First-principles data

| Compound | Symmetry | Theory | Calculated band gap by G0W0 [eV] |
|---|---|---|---|
| orthorhombic SrLaInO<sub>4</sub> | Pca2<sub>1</sub> | G0W0@r²SCAN | 4.81 |
| triclinic Na<sub>2</sub>HfSi<sub>2</sub>O<sub>7</sub> | P-1 | G0W0@r²SCAN | 7.92 |